BaPdO3 [No. 194] by r2SCAN+rVV10 => unit-cell volume (20 atoms) 277.4 Å³, volume per atom 13.87 Å³
Ga3AlP2As2 [No. 42] by r2SCAN+D3(BJ) => unit-cell volume 679.3 Å³, number of formula units Z 4
Cu16CdFe7Sn8Se32 [No. 121] by r²SCAN => unit-cell volume 2968 Å³, number of atoms in the cell 128
Ba3Zr2TiO9 [P4/mmm] by r²SCAN => unit-cell volume 213.2 Å³, number of formula units Z 1, volume per atom 14.22 Å³